CrFePd6 in P4/mmm was studied in DFT-PBEsol (remark: other calculations of this phase find no net moment), where its net moment equals 7.06 μB/formula unit.
MgZnMn₃Ti₃O₁₂ in R3 was studied in DFT-r2SCAN (remark: the magnetic order is undecided), where its net moment equals 3.0 μB/formula unit.
Within r²SCAN+rVV10, RuB₂₆N₂₇ in Cm (remark: the magnetic order is undecided) is found to have a net moment of 1.00 μB/formula unit.
Within DFT-r2SCAN, Cs₂V₂OF₁₀ in P2/c is found to have a net moment of 0.00 μB/formula unit.
Within DFT-PBEsol, cubic perovskite KNiF₃ (remark: in its own antiferromagnetic order) is found to have a net moment of 0.00 μB/formula unit.
Within rev-vdW-DF2, PdBr₄ in Cmmm is found to have a net moment of 0.00 μB/formula unit.
CsRbGd₂Se₄ in P2/m was studied in HISS (remark: another spin order may be lower), where its net moment equals 14.0 μB/formula unit.
BiGeTe₃ in R-3 was studied in r²SCAN+D4, where its net moment equals 0.00 μB/formula unit.
NaNiRuF₆ in C2/m was studied in r²SCAN+U, where its net moment equals 1.00 μB/formula unit.
FeCuZn₄ in Cmmm was studied in DFT-r2SCAN, where its net moment equals 2.40 μB/formula unit.
VSi₄C₅ in P3m1 was studied in DFT-PBEsol, where its net moment equals 0.47 μB/formula unit.
CaCr₃Ti₄O₁₂ in Im-3 was studied in PBE+U (remark: another spin order may be lower), where its net moment equals 12.0 μB/formula unit.